Simulation summary

compound & space group & system & functional & remark & result \\
\hline
As2Se3 & P-3m1 & +2.4% biaxial strain in the (0001) plane, other dimensions held & r2SCAN+D3(BJ) & - & lowest zone-center optical phonon frequency (negative if imaginary) -51.43 1/cm \\
A15 RhCr$_{3}$ & Pm$\bar{3}$n, No. 223 & - & r2SCAN meta-GGA & - & average DOS within approximately ±0.4 eV of the Fermi level 1.387 states/eV per atom \\
monoclinic CmPN$_{2}$ & C2/c, No. 15 & - & r2SCAN shifted to the HSE06 gap & - & index of refraction at 56° to the a-axis for a wavelength of 589 nm 2.45; n (E ∥ b, λ = 589 nm) 2.70; principal index of refraction at λ = 589 nm with vibration direction 29° from c 2.99 \\
monoclinic C$_{4}$OS$_{5}$ & Pc, No. 7 & - & HSE12s & - & average electron effective mass 1.46 m₀ \\
cubic GaN(111)A/hexagonal Al$_{5}$C$_{3}$N(0001) & - & - & r2SCAN+rVV10 with HSE06 band edges & - & valence band offset E$_{v}$(film) − E$_{v}$(substrate) -0.942 eV; conduction band offset E$_{c}$(film) − E$_{c}$(substrate) -0.239 eV \\
monoclinic cesium indium antimonide (Cs$_{3}$InSb$_{2}$) & C2/m, No. 12 & - & r2SCAN meta-GGA & - & ΔH$_{f}$ -0.58 eV per atom \\
tetragonal tantalum ruthenium silicide (TaRu$_{5}$Si$_{4}$) & P4/mmm, No. 123 & -0.75% (110) biaxial strain & r2SCAN+SOC & doubtful & ΔE vs. the undeformed cell 1.758 meV atom⁻¹ \\
cubic magnesium cadmium selenide (Mg$_{3}$CdSe$_{4}$) & P$\bar{4}$3m, No. 215 & - & r2SCAN+rVV10 & - & G 16 GPa; Young modulus 44 GPa \\
tetragonal tantalum germanide (Ta$_{2}$Ge) & I4/mcm, No. 140 & - & BEEF-vdW & - & average DOS within approximately ±0.2 eV of the Fermi level 0.593 states/eV per atom \\
monoclinic ZnCd$_{5}$S$_{4}$Se$_{2}$ & Cm, No. 8 & neutral vacant Cd site (site 4 of 5), 24-site supercell & HSE12 & doubtful & total spin moment per cell 2 μ_B \\
F-43m CdTe(110) on I-42d ZnSnSb2(110) & - & - & r2SCAN+rVV10 with HSE06 band edges & not checked against measurements & valence band offset E$_{v}$(film) − E$_{v}$(substrate) -0.78 eV; conduction band offset E$_{c}$(film) − E$_{c}$(substrate) 0.15 eV \\
monoclinic Tl$_{3}$Ca$_{3}$SeS$_{2}$Cl$_{3}$ & Cm, No. 8 & -2% uniaxial deformation along [100] & r2SCAN+rVV10 & - & lowest zone-center optical phonon frequency (negative if imaginary) 41.82 1/cm \\
tetragonal CaMgPt$_{2}$Ga intermetallic & I$\bar{4}$m2, No. 119 & - & r2SCAN meta-GGA & - & calcium electric field gradient (V$_{zz}$) 3.32 ×10²¹ V/m²; calcium electric field gradient (EFG) asymmetry parameter 0.00; Ca quadrupolar coupling magnitude 3.27 MHz; highest pure quadrupole resonance frequency of calcium 0.701 MHz; magnesium electric field gradient (V$_{zz}$) 0.20 ×10²¹ V/m²; magnesium electric field gradient (EFG) asymmetry parameter 0.00 \\
orthorhombic lithium niobium oxide (Li$_{3}$NbO$_{4}$) & Pmn2$_{1}$, No. 31 & at a temperature of 300 K & r2SCAN meta-GGA & - & κ$_{L}$,a 12 W/m·K; lattice thermal conductivity κ$_{l}$ in the b direction 10 W/m·K; κ$_{L}$ along c 15 W/m·K \\
rhombohedral Mn$_{2}$Fe$_{3}$SbP$_{6}$O$_{24}$ & R3, No. 146 & - & r2SCAN+U & - & incompressibility 138 GPa \\
monoclinic sodium indium neptunium selenide (Na$_{2}$InNpSe$_{4}$) & P2/m, No. 10 & - & r2SCAN+rVV10 & - & absolute value of the spin moment μ$_{S}$ at the Np site (SOC included) 3.49 μ_B; total spin moment (SOC included) 3.79 μB per formula unit \\
Zn2Sn2As3P & C2 & Sn on Zn's site, in the growth that favours it most & r2SCAN+rVV10 with HSE06 band edges & - & formation energy with the Fermi level at midgap 0.69 eV \\
monoclinic RbO$_{6}$ & C2/c, No. 15 & - & r2SCAN meta-GGA & - & hole effective mass at 6° from the a axis 3.2 m₀; valence-band hole effective mass at an angle of 6° to the reciprocal axis c* 21 m₀ \\
Li6CuB4O10 & P1 & - & HSE06 hybrid DFT & - & theoretical minimum vertical gap between the valence and conduction bands 4.66 eV \\
Pb2STe & P1 & - & r2SCAN meta-GGA & - & theoretical maximum bandgap in the neighbourhood of the Fermi energy 1.007 eV; theoretical energy gap between occupied and unoccupied states 1.007 eV \\
L10 AuCu & P4/mmm & Co substituting for Cu, 1 in 16 & DFT (PBEsol) & - & average DOS within approximately ±0.4 eV of the Fermi level 0.389 states/eV per atom; total spin moment per cell 1.632 μ_B; max. atomic spin moment m$_{s}$ 1.610 μ_B \\
cubic gadolinium yttrium oxide (Gd$_{3}$YO$_{6}$) & Ia$\bar{3}$, No. 206 & - & HSE06 hybrid DFT & - & theoretical electronic band gap 5.28 eV \\
tetragonal NbP(101)/tetragonal HfSiO$_{4}$(100) & - & - & r2SCAN+rVV10 & - & shortest interatomic distance across the interface 2.10 Å; interface dipole potential step ΔV 0.147 eV \\
trigonal Na$_{3}$SrB$_{2}$O$_{6}$ & P$\bar{3}$m1, No. 164 & - & HSE06 hybrid DFT & - & theoretical E$_{g}$ (one spin channel) 4.76 eV \\